Formula  Symmetry  Functional  Result
NaDyO$_{2}$  R$\bar{3}$m, #166  r²SCAN+rVV10  unit cell volume (hexagonal axes, 12 atoms) 162.7 Å³
Ag$_{3}$Cu$_{4}$Al$_{5}$  Cmm2, #35  EAM (force field)  unit cell volume (24 atoms) 378.3 Å³; volume per atom 15.76 Å³
Pt$_{4}$Al  I4/m, #87  r²SCAN+rVV10  unit cell volume (10 atoms) 148.5 Å³
Mg$_{2}$Sn$_{2}$PAs$_{3}$  C2, #5  DFT (PBEsol)  unit cell volume 428.9 Å³; number of formula units Z 2
perovskite BaHfS$_{3}$  -  r²SCAN+rVV10  unit cell volume (Z = 4) 487.2 Å³
TiTaNb$_{2}$Mo  P2$_{1}$/m, #11  DFT (r2SCAN)  unit cell volume 172.2 Å³; number of formula units Z 2
ScAuCd  P4/mmm, #123  OFR2  unit cell volume 114.9 Å³; number of atoms in the cell 6; volume per atom 19.16 Å³
LiBaAs  P$\bar{6}$m2, #187  DFT (PBEsol)  unit cell volume 78.52 Å³; number of atoms in the cell 3
CsPbBr3  P63/mmc  r²SCAN+rVV10  unit cell volume 388.1 Å³; number of atoms in the cell 10; volume per atom 38.81 Å³
PbSi4C3Ge2  R3m  optB88-vdW  unit cell volume (hexagonal axes, Z = 3) 478.3 Å³
K$_{2}$Mn$_{3}$F$_{8}$  C2/m, #12  r²SCAN+U  unit cell volume 430.6 Å³; number of atoms in the cell 26
Mg2RuInGa2  C2/m  DFT (r2SCAN)  unit cell volume (Z = 2) 215.5 Å³